Computed values

crystal	symmetry	functional	result
Mg2HfO4	C2/m	r2SCAN	r.m.s. amplitude of vibration of magnesium parallel to the a axis at 298 K 0.071 Å; r.m.s. amplitude of vibration of magnesium parallel to the b axis at 298 K 0.070 Å; 298 K rms displacement ⟨u_c²⟩^(1/2) of magnesium atoms 0.075 Å; r.m.s. amplitude of vibration of hafnium parallel to the a axis at 298 K 0.072 Å; r.m.s. amplitude of vibration of hafnium parallel to the b axis at 298 K 0.059 Å; 298 K rms displacement ⟨u_c²⟩^(1/2) of hafnium atoms 0.063 Å
ScZnGa	P-6m2	r2SCAN	Sc-3d N(EF) per eV per Sc atom 1.16; Zn-3d N(EF) per eV per Zn atom 0.019; Ga-4s N(EF) per eV per Ga atom 0.009; Ga-4p N(EF) per eV per Ga atom 0.24
Ni2Pt3Au	P4/mmm	r²SCAN with spin–orbit coupling	anisotropy constant K -3.49 MJ/m³; MAE -0.93 meV per magnetic atom; μ₀M_spin 0.40 T
RbCuThTe3	Cmcm	r²SCAN+rVV10 shifted to the HSE06 gap	n∞ 2.67; ion-clamped dielectric constant 7.16; index of refraction at 589 nm 3.08; long-wavelength refractive-index anisotropy 0.272; double refraction for 589 nm light 0.375; direct optical absorption onset E_onset at 1 μm⁻¹ 2.16 eV